Computed values

We ran r2SCAN with spin-orbit coupling, self-consistent on CoPt4 (space group I4/mmm, #139) and found that its MAE per unit volume K in r2SCAN with self-consistent spin-orbit coupling is 0.94 MJ/m³ and its MAE per magnetic atom (r2SCAN, self-consistent) is 0.426 meV.